We ran r2SCAN on Ti3Co4Zn (R-3m) and found that its convex hull distance ΔE_hull is 0.0 meV atom⁻¹, its E_coh per atom is 4.67 eV/atom, its electronic DOS g(EF) is 0.33 per eV per atom, its bare electronic specific heat coefficient γ is 6.16 mJ/(mol K²) and its mass per unit volume is 7.28 g/cc.